Computed values

As9F in P3 / HSE06 / theoretical VBM–CBM gap 2.23 eV
hexagonal NiZn2Ga intermetallic in No. 194 / r2SCAN / elastic modulus c11 218 GPa / elastic modulus c12 103 GPa / elastic modulus c13 67.9 GPa / elastic modulus c33 202 GPa / elastic modulus c44 53.4 GPa
monoclinic BaSr6Ag2 intermetallic in No. 12 / r2SCAN / energy above the convex hull 51 meV per atom / cohesive energy 2.15 eV atom⁻¹ / ρ 3.28 g/cm3
rhombohedral magnesium nickel platinum oxide Mg3Ni3PtO8 in No. 166 / r2SCAN+U / energy above the convex hull 24 meV per atom / ρ 6.32 g/cm3 / formation energy with SOC -1.864 eV atom⁻¹
tetragonal Pd4CoNi4 intermetallic in No. 139 / HSE06 / theoretical VBM–CBM gap 0.00 eV
trigonal lithium strontium iridium fluoride LiSrIrF6 in No. 149 / HSE06 / theoretical smallest direct gap 4.79 eV / theoretical fundamental gap including spin–orbit effects 4.42 eV / theoretical SOC-corrected minimum direct gap 4.42 eV
hexagonal sodium niobium hydride Na2NbH6 in No. 189 / r2SCAN / ρ 2.84 g/cm3 / energy above the convex hull of competing phases 2 meV per atom / cohesive energy 2.74 eV atom⁻¹ / DOS at EF 0.21 per eV per atom
interfacial O interstitial, NiGe(101) on Ge(111), 1.79×10¹⁴ per cm² / r2SCAN (remark: another sort of site lies lower; an idealized interface; this method failed its lab check) / interface segregation energy E_seg with respect to bulk Ge -0.79 eV / ΔE_seg (NiGe bulk → interface) -1.89 eV / partitioning energy (bulk NiGe minus bulk Ge) 1.10 eV
LaC6N9 in Cmcm / HSE06 / theoretical smallest direct gap 5.04 eV / theoretical fundamental gap including spin–orbit effects 5.02 eV
monoclinic Ba4BiAsI2 in No. 10 / r2SCAN+rVV10 / main component Vzz of the EFG tensor at Bi 11.5 ×10²¹ V/m² / EFG asymmetry parameter η at the Bi site 0.35 / modulus of the bismuth nuclear quadrupole coupling e²Qq/h 117 MHz / highest-frequency Bi NQR line 19.3 MHz / main component Vzz of the EFG tensor at As 3.00 ×10²¹ V/m² / EFG asymmetry parameter η at the As site 0.48
Ca2Pd2Pt2As3 in I-4m2 / r2SCAN / intraband plasma frequency 3.37 eV / RMS Fermi velocity 4.98 ×10⁵ m/s / ρ0λ product 22.4 ×10⁻¹⁶ Ω m² / lowest Drude plasma frequency 2.13 eV / maximum plasma frequency 3.84 eV / electrical resistivity times electron mean free path (ρ·λ) for transport along the best axis 17.6 ×10⁻¹⁶ Ω m²
monoclinic C8H5F in No. 4 / r2SCAN+rVV10 / energy above the convex hull 353 meV per atom / cohesive energy 5.28 eV atom⁻¹ / ρ 1.38 g/cm3
alpha-Bi2O2(SeO3) in Aem2, holes / HSE06 + SOC / thermopower at room temperature for a doping level of 1e+18 cm⁻³ 611 uV/K / thermopower at room temperature for a doping level of 1e+19 cm⁻³ 413 uV/K / thermopower at room temperature for a doping level of 1e+20 cm⁻³ 217 uV/K / thermopower at room temperature for a doping level of 1e+21 cm⁻³ 47 uV/K
CuSe2 (010)/YN (100) / r2SCAN+rVV10 (remark: this method failed a lab check: work of separation) / interface separation energy 0.66 J m⁻²
orthorhombic C11H10Cl2N2O9 in No. 18 / r2SCAN+rVV10 shifted to the HSE06 gap / index of refraction for a-polarized light (589 nm) 1.75 / refractive index along the b axis at 589 nm 1.72 / RI at 589 nm (along c) 1.78
monoclinic MgSiP2O8 in No. 12 / r2SCAN / orientationally averaged effective hole mass (harmonic average) 1.733 m_0
triclinic NaCuHgSiSSe3 in No. 1 / SevenNet-0 (machine-learned potential) / formation energy -0.49 eV atom⁻¹
triclinic TlRe3S4Cl2 in No. 2 / r2SCAN+rVV10 / energy above the convex hull 0.0 meV per atom / cohesive energy 4.97 eV atom⁻¹ / ρ 7.12 g/cm3 / formation energy with SOC -0.797 eV atom⁻¹
triclinic CuInAs2O4BrF in No. 2 / r2SCAN+rVV10 / formation energy -1.40 eV atom⁻¹
tetragonal La4Ni3Al16 intermetallic in No. 123 / r2SCAN / Im ε_inter at ħω = 0.5 eV 51 / Im ε_inter at ħω = 0.75 eV 49 / Im ε_inter at ħω = 1 eV 33 / Im ε_inter at ħω = 1.25 eV 31 / Im ε_inter at ħω = 1.5 eV 32 / Im ε_inter at ħω = 2 eV 29
tetragonal CaNiCuGa2 intermetallic in No. 119 / r2SCAN / Ni 3d orbital occupancy per atom 8.9 / Ni 3d-band center vs. EF (occupied states) -1.74 eV / Cu 3d orbital occupancy per atom 9.7 / Cu 3d-band center vs. EF (occupied states) -3.45 eV / Ga 4s orbital occupancy per atom 1.4 / Ga 4s-band center vs. EF (occupied states) -6.61 eV
cubic lead selenide in No. 217 / TASK / optical transition energy (median) 5.935 eV
triclinic C24H26Br2Si2 in No. 2 / r2SCAN+rVV10 / bulk modulus B 10 GPa
cubic SiN2 in No. 205, -1.2% biaxial strain in the (001) plane / r2SCAN / static k value 10.4
trigonal yttrium platinum palladium silicide Y2Pt3PdSi2 in No. 156 / HSE06 (remark: doubtful: it includes the strain energy of another functional's geometry) / formation energy -1.20 eV atom⁻¹
Ba2Mn2F11 in P32 / HSE06 / maximum magnitude of the atomic-sphere moment μ(Mn) 3.23 μ_B
tetragonal xenon difluoride in No. 139 / LDA / average volume per atom 18.4 A^3/atom
cubic GeTe (100)/CaO (100) / r2SCAN+rVV10 / interface separation energy 0.571 J m⁻² / shortest film–substrate distance 1.86 Å / interface dipole potential step ΔV 1.60 eV
monoclinic Sr5N2Se2 in No. 12 / r2SCAN+rVV10 / elastic modulus c11 80.4 GPa / elastic modulus c12 40.4 GPa / elastic modulus c13 29.5 GPa / elastic modulus c22 87.6 GPa / elastic modulus c23 48.4 GPa / elastic modulus c33 61.2 GPa
cubic zinc hafnium sulfide ZnHf2S4 in No. 227 / r2SCAN / formation energy -1.49 eV atom⁻¹
monoclinic manganese cobalt phosphide MnCoP4 in No. 10 / SevenNet-l3i5 (machine-learned potential) (remark: without LO-TO splitting) / top zone-centre optical mode 398 cm⁻¹
Sn3HfSSe7 in Cm / r2SCAN+rVV10 / ρ 5.989 g/cm3 / mean nearest-neighbour (NN) spacing 2.664 Å / a 25.55 Å / lattice parameter b 3.783 Å / c 6.615 Å / angle between the a and c axes of the conventional cell 103.9 deg